## PtPd₅ (space group C2/m, monoclinic), (100) surface plane, 9.0 Å thick film
optPBE-vdW results
work function φ: 5.54 eV

## RbSrPu2I8 (space group P2/m)
r²SCAN+U results
DOS at the Fermi level: 0.52 per eV per atom

## Be₆S₅O (space group P31m, trigonal), (0001) plane strained biaxially by -0.8%
DFT (r2SCAN) results
softest optical mode frequency at q = 0 (negative if unstable): 182.4 cm-1
average electronic part of the relative permittivity: 4.899
directionally averaged long-wavelength refractive index: 2.213
birefringence (n_e − n_o): 0.021

## U₂Am₃O₁₀ (space group C2/m, monoclinic)
r²SCAN+U results
spontaneous magnetization: 1.11 T
spin polarization P at the Fermi energy: 100 %

## BaTi₄Cu₂ (space group P6₃/mmc, hexagonal)
DFT (r2SCAN) results
mean atomic volume: 22.1 Å³/atom

## SnGeSSe₃ (space group P3m1, trigonal)
DFT (LDA) results
computed band gap: 0.00 eV

## WNiP (space group P-62m, hexagonal)
DFT (r2SCAN) results
superconducting gap Δ: 1.7 meV
superconducting gap spread: 24 %
London length λ_L: 93 nm
SC coherence length (ξ): 13 nm
Sommerfeld constant γ including the electron-phonon factor (1 + λ): 13 mJ/(K² mol of formula units)
density of states at the Fermi level for both spins: 0.93 per eV per atom

## GeF₂ (space group Pnma, orthorhombic), (120) surface plane, terminated by F over Ge, from the bulk band edges
r²SCAN+rVV10 results
surface electron affinity (EA): 2.85 eV

## BaAg2VSe3S (space group P1), (01-1) surface, ending in Ba over Se and, on the other side, ending in Se over Ag and Se
r²SCAN+rVV10 results
average surface formation energy: 0.58 J m-2
average isotropic surface stress (positive = tensile): 0.5 N/m

## w-BN (space group P6₃mc, hexagonal)
DFT (PBEsol) results
softest optical mode frequency at q = 0 (negative if unstable): 468.1 cm-1
average lattice thermal conductivity at 300 K: 717.2 W/m-K
κ_L perpendicular to c at 300 K: 735.9 W/m-K
lattice thermal conductivity parallel to c (300 K): 679.9 W/m-K
orientation-averaged phonon thermal conductivity at 300 K for isotopically pure material: 1337 W/m-K
experimental value: BN (cubic, F-43m): thermal conductivity = 760 W/(m K) (300 K); BN (h-BN, P63/mmc): thermal conductivity = 390 W/(m K) (in the basal plane, 298 K); BN (hexagonal, P63/mmc): thermal conductivity = 3 W/(m K) (along c, approximate value)

## Zr₄Al₂S (space group C2/m, monoclinic)
DFT (r2SCAN) results
elastic constant C46: 19.6 GPa

## CdGeAsP (space group Cc, monoclinic), holes
HSE06+SOC results
Seebeck coefficient (1e+18 cm⁻³ doping, 600 K): 512 μV K⁻¹
Seebeck coefficient (1e+19 cm⁻³ doping, 600 K): 324 μV K⁻¹
Seebeck coefficient (1e+20 cm⁻³ doping, 600 K): 178 μV K⁻¹
Seebeck coefficient (1e+21 cm⁻³ doping, 600 K): 81 μV K⁻¹